Simulation summary

compound & symmetry & method & remark & result \\
\hline
TiTaO4 & Cmmm & PBEsol & - & unit cell volume (Z = 2) 133.2 Å³ \\
Sr$_3$Ga$_2$SnGe & Imm2 & PBEsol & - & unit cell volume (14 atoms) 396.8 Å³ \\
In$_2$BAlSb$_4$ & Pm & PBEsol & - & unit cell volume 232.2 Å³; number of formula units Z 1 \\
Ce2O2S & P-3m1 & PBEsol & - & unit cell volume (5 atoms) 88.22 Å³ \\
Ga$_2$AlP$_2$As & Cm & GFN1-xTB (tight binding) & - & unit cell volume (24 atoms) 537.3 Å³ \\
Pb$_3$PdO$_4$ & I4mm & HSE06+D3 & - & unit cell volume 292.3 Å³; number of atoms in the cell 16 \\
Hf$_2$GeN$_4$ & Pnma & r2SCAN & - & unit cell volume 349.2 Å³; number of formula units Z 4; volume per atom 12.47 Å³ \\
rock-salt NiO & - & LDA & doubtful & unit cell volume (Z = 4) 66.37 Å³ \\